r2SCAN+rVV10 gives SrZnBi₂ (I4/mmm) (remark: has imaginary modes) a phonon ω_min (imaginary modes negative) of -25 1/cm.

r2SCAN predicts that Ca10(O2)(PO4)6 (P-3) has a mean phonon frequency ⟨ω⟩ for Ca atoms of 212 1/cm, a mean phonon frequency ⟨ω⟩ for P atoms of 649 1/cm and a mean phonon frequency ⟨ω⟩ for O atoms of 486 1/cm.

r2SCAN gives MgZn3Se4 (I-42m) (at 300 K) a lattice thermal conductivity κL of 13 W/mK, a kL (no isotope scattering) of 13 W/mK, a κ_lat (grain size 100 nm) of 5.6 W/mK, a lattice thermal diffusivity αL of 7.8 mm²/s, an isochoric heat capacity Cv of 1.65 MJ/(m³ K) and an anharmonic phonon line width in % of frequency (heat-capacity-weighted average) of 0.85.

r2SCAN gives HfMoCu (P4/nmm) a reflectance at 450 nm of 56 %, a reflectance at 550 nm of 57 %, a reflectance at 633 nm of 52 % and a reflectance at 650 nm of 50 %.